| Crystal | Space group | Case | Method | Remark | Result | experiment |
|---|---|---|---|---|---|---|
| Rb4KCe3Se8 | #166 | - | r2SCAN+rVV10 | - | Ce 4f-band center vs. EF (occupied states) -0.93 eV; Se 4p orbital occupancy per atom 4.8; Se 4p-band center vs. EF (occupied states) -1.85 eV | - |
| In2ZrF6 | #164 | - | vdW-DF3-opt2 | - | lowest zone-centre optic mode frequency (negative when imaginary) 34.44 1/cm | - |
| K2Tl2OsO6 | #12 | - | DFT (r2SCAN) | - | hole mass 4° off the c-axis 0.14 mₑ; hole effective mass along b 0.82 mₑ; valence-band hole effective mass at an angle of 4° to the reciprocal axis a* 1.7 mₑ | - |
| HfCuSiAs | P4/nmm | - | PBEsol with spin–orbit coupling | - | TCR at room temperature 0.39 % per K; electrical resistivity at 77 K 2.0 μΩ cm; 8 nm wire resistivity at room temperature along the best of three axes 47 μΩ cm; current-weighted electron mean free path at room temperature 17 nm; Drude scattering time τ at room temperature 24 fs; κe (Wiedemann–Franz, 300 K) 41 W/(m·K) | - |
| ScTi2Pd2In3 | Amm2 | - | DFT (r2SCAN) | - | In 5s orbital occupancy per atom 1.1; In 5s-band center vs. EF (occupied states) -5.90 eV; In 5p orbital occupancy per atom 2.4; In 5p-band center vs. EF (occupied states) -2.89 eV | - |
| lead hexaferrite (PbFe12O19) | - | - | DFT (PBEsol) | - | calculated Eg 0.00 eV | band gap 2.3 eV (n-type electrode) |
| Ca4InO5 | #87 | - | DFT (r2SCAN) | - | volume 14.0 Å³ per atom | - |
| SrGeOSe2 | #19 | at 300 kelvin | DFT (r2SCAN) | - | third- to second-order force ratio F3/F2 in percent at classical thermal displacements 18; percentage share of four-phonon interactions in the scattering of heat-conducting phonons 8; percentage of lattice thermal conductivity from wave-like tunnelling 15 | - |
| WMoSe4 | #8 | at 4 GPa | PET-OMAD-S+D3(BJ) (machine-learned potential) | - | lowest zone-centre optic mode frequency (negative when imaginary) 107.2 1/cm | - |
| InGa2AlBi2Sb2 (114) | #25 | - | DFT (r2SCAN) | - | surface energy σ 0.46 J/m^2 | - |
| RbLiSnS2 | #12 | - | r2SCAN+rVV10 | - | Rb 4p orbital occupancy per atom 6.0; occupied Rb 4p band centre relative to the VBM -10.94 eV; Sn 5s orbital occupancy per atom 1.7; occupied Sn 5s band centre relative to the VBM -5.60 eV; Sn 5p orbital occupancy per atom 2.0; S 3p orbital occupancy per atom 5.0 | - |
| Ba2Au3Al4Ge | #115 | - | DFT (r2SCAN) | - | width of the hyperbolic region 0.00 eV; absorptive part ε2 of the interband dielectric function averaged from 800 to 2500 nm 41 | - |
| Cu3MgFe2O8 (11-20) | #166 | terminated by a half layer of Cu2O4 over CuMgFe2O4 | DFT (r2SCAN) | - | surface energy σ 1.30 J/m^2 | - |
| BiN2F5 | #71 | - | r2SCAN and r2SCAN+rVV10 | - | optical permittivity ε_opt 2.15; phonon contribution to the static permittivity 2.42; index of refraction 1.47; birefringence 0.031; below-gap reflectance 0.036; electronic polarisability 9.06 Å³ per formula unit | - |
| Zr4MnCu3 | P4/mmm | - | DFT (r2SCAN) | - | minimum zirconium–copper bond distance d_min 2.82 angstrom; minimum zirconium–manganese bond distance d_min 2.90 angstrom | - |
| CdBi4Sb4Se | R3m | on the lattice of CdIn4Sb4Se | optB88-vdW | - | near-Fermi-level density of states (DOS, window half-width ≈ 0.2 eV) 0.525 states/eV per atom | - |
| pilsenite (Bi4Te3) | R-3m | - | r2SCAN+rVV10 | may be too low, without LO-TO splitting | highest phonon frequency ω_max 139 1/cm | - |
| Na2Mo3Te3O16 | #5 | - | DFT (r2SCAN) | - | valence-band hole effective mass at an angle of 4° to the reciprocal axis a* 0.90 mₑ; hole mass 4° off the c-axis 2.0 mₑ; hole effective mass along b 8.7 mₑ | - |
| Ba2VO4 | P21/c | - | r2SCAN+U | - | OH adsorption free energy -1.36 eV; ΔG_O* − ΔG_OH* -0.52 eV; absolute deviation of ΔG_O − ΔG_OH from 1.6 eV 2.12 eV | - |
| a-In0.45Zn0.32Ge0.23O1.46 | - | - | r2SCAN+rVV10 | a learned potential made the glass; this method failed its lab check; its conductivities tend to be low | κAF at 600 K 0.789 W/(m·K) | - |
| Ca2Sb2S5 | #14 | calcium vacancy, 4e site, x = 0.33, y = 0.23, z = 0.17, in the growth limit that most favours the defect | r2SCAN+rVV10 with HSE06 band edges | - | E_form (EF at midgap) 0.47 eV | - |
| Ta4Mn3Co | #47 | - | r2SCAN with spin–orbit coupling | - | MCA constant 0.31 MJ/m³; magnetocrystalline anisotropy (MCA) 0.22 meV per magnetic atom; spin magnetization 0.18 T | - |
| YInN2 | #156 | - | DFT (r2SCAN) | - | maximum local moment m_max 0.26 μB; μ0M 0.01 T; abs((N_↑ − N_↓)/(N_↑ + N_↓)) at EF 63 %; magnetic energy difference ΔE = E_other − EFM (lowest-energy other order) 6 meV per magnetic atom | - |
| SiP (silicon phosphide) | #164 | - | r2SCAN+rVV10 | - | G 26.7 GPa; Young's modulus (Y) 65.6 GPa; Poisson ratio 0.23; ρ 2.36 g/cm3; K 24.2 GPa; AU 11 | SiP (Cmc21): density 2.4 g/cm³ (powder) |
| CoNiCu2 | #44 | - | DFT (PBEsol) | - | net spin moment 0.48 Bohr magnetons per atom | - |
| BaCuAs | #194 | - | r2SCAN+rVV10 | - | Ba-projected mean phonon frequency 89 1/cm; Cu-projected mean phonon frequency 126 1/cm; As-projected mean phonon frequency 144 1/cm | - |
| Ca5TiN4F2 | #38 | - | DFT (r2SCAN) | - | position of the strongest Raman peak 307 1/cm; area percentage of the strongest Raman peak 26; scattering efficiency of the strongest Raman line 250 ×10⁻⁹ per cm per sr; total Raman scattering efficiency S 970 ×10⁻⁹ per cm per sr; mean ε∞ 4.55 | - |
| double perovskite LiPr2OsO6 | - | - | DFT (r2SCAN) | - | hole effective mass at 10 degrees from the direction perpendicular to the ab plane 2.1 mₑ; hole effective mass along b 3.4 mₑ; effective hole mass along a direction 10° from the a axis 4.0 mₑ | - |
| half-Heusler HfIrBi | F-43m | - | DFT (r2SCAN) | - | calculated band gap in the presence of spin-orbit coupling 0.00 eV | - |
| rhombohedral bismuth triiodide | - | lithium interstitial | r2SCAN+rVV10 with HSE06 band edges | further charges may be stable | transition level ε(+/0) measured from the VBM 2.46 eV; transition level ε(+/0) measured down from the CBM 0.62 eV | - |
| CaEu2UN4 | I4/mmm | - | hybrid DFT (HSE06) | - | calculated single-spin-channel band gap 2.19 eV | - |
| Sc2HfRu2 | #65 | - | DFT (r2SCAN) | - | N_3d(EF) of Sc in states/(eV·Sc atom) 0.50; N_5d(EF) of Hf in states/(eV·Hf atom) 0.15; N_4d(EF) of Ru in states/(eV·Ru atom) 0.17 | - |